Calculated properties

[r2SCAN+rVV10] IrLi₂Si₃ (P6₃/mmc): spin polarization of the current (negative for minority spin) = 0.00 %, rms electron velocity at the Fermi level = 6.17 10⁵ m/s, smallest principal value of the plasma frequency tensor = 3.92 eV, ρλ figure of merit = 18.2 10⁻¹⁶ Ω m², ρλ figure of merit along the optimum axis = 15.9 10⁻¹⁶ Ω m², ρλ along the worst axis = 19.5 10⁻¹⁶ Ω m²
[r2SCAN meta-GGA] Sc7Ni2Ga (Cmc21): spin polarization of the current (negative for minority spin) = -14 %, smallest principal value of the plasma frequency tensor = 0.99 eV, plasma frequency maximized over polarization directions = 1.42 eV, ρλ figure of merit = 38.7 10⁻¹⁶ Ω m², ρλ figure of merit along the optimum axis = 33.6 10⁻¹⁶ Ω m², ρλ along the worst axis = 54.5 10⁻¹⁶ Ω m²
[r2SCAN meta-GGA] Pt₆NbHf (P6₃/mmc): spin polarization of the current (negative for minority spin) = 0.00 %, smallest principal value of the plasma frequency tensor = 1.88 eV, plasma frequency maximized over polarization directions = 2.82 eV, ρλ figure of merit = 25.5 10⁻¹⁶ Ω m², ρλ figure of merit along the optimum axis = 19.9 10⁻¹⁶ Ω m², ρλ along the worst axis = 58.0 10⁻¹⁶ Ω m²
[r2SCAN meta-GGA] Hf₃SiC₂ (P6₃/mmc): spin polarization of the current (negative for minority spin) = 0.00 %, smallest principal value of the plasma frequency tensor = 4.70 eV, plasma frequency maximized over polarization directions = 5.07 eV, ρλ figure of merit = 15.4 10⁻¹⁶ Ω m², ρλ figure of merit along the optimum axis = 15.0 10⁻¹⁶ Ω m², ρλ along the worst axis = 16.5 10⁻¹⁶ Ω m²
[r2SCAN meta-GGA] GaHfGe (Cmcm): spin polarization of the current (negative for minority spin) = 0.00 %, smallest principal value of the plasma frequency tensor = 4.12 eV, plasma frequency maximized over polarization directions = 5.71 eV, ρλ figure of merit = 14.0 10⁻¹⁶ Ω m², ρλ figure of merit along the optimum axis = 11.2 10⁻¹⁶ Ω m², ρλ along the worst axis = 20.0 10⁻¹⁶ Ω m²
[r2SCAN meta-GGA] Al₄GaZn₃ (R3̄m): spin polarization of the current (negative for minority spin) = 0.00 %, smallest principal value of the plasma frequency tensor = 9.97 eV, plasma frequency maximized over polarization directions = 10.50 eV, ρλ figure of merit = 6.8 10⁻¹⁶ Ω m², ρλ figure of merit along the optimum axis = 6.8 10⁻¹⁶ Ω m², ρλ along the worst axis = 6.8 10⁻¹⁶ Ω m²
[r2SCAN+rVV10] NbNiTe5 (Cmcm): spin polarization of the current (negative for minority spin) = 0.00 %, rms electron velocity at the Fermi level = 5.95 10⁵ m/s, smallest principal value of the plasma frequency tensor = 1.39 eV, ρλ figure of merit = 36.4 10⁻¹⁶ Ω m², ρλ figure of merit along the optimum axis = 21.3 10⁻¹⁶ Ω m², ρλ along the worst axis = 115.7 10⁻¹⁶ Ω m²
[r2SCAN meta-GGA] Zn₃Ni₂Ge (Fd3̄m): spin polarization of the current (negative for minority spin) = 0.00 %, smallest principal value of the plasma frequency tensor = 4.77 eV, plasma frequency maximized over polarization directions = 4.77 eV, ρλ figure of merit = 13.6 10⁻¹⁶ Ω m², ρλ figure of merit along the optimum axis = 13.6 10⁻¹⁶ Ω m², ρλ along the worst axis = 13.6 10⁻¹⁶ Ω m²